Simulation summary

Formula & Space group & Functional & Result \\
\hline
Al$_9$La$_5$ & R$\bar{3}$m & DFT (r2SCAN) & smallest aluminum–aluminum separation d$_{min}$ 2.72 Å; La–Al nearest-neighbor distance 3.10 Å \\
Sn$_4$InPd$_3$La$_2$ & P$\bar{4}$m2 & DFT (r2SCAN) & Sn 5p contribution to N(E$_F$) in states per eV per Sn atom 0.30 \\
AuScSnTe3 & Cmcm & r2SCAN+rVV10 & N(E$_F$) including spin-orbit coupling 0.11 per eV per atom \\
KAgC2 & P4/mmm & hybrid DFT (HSE06) & theoretical minimum direct band gap 3.636 eV \\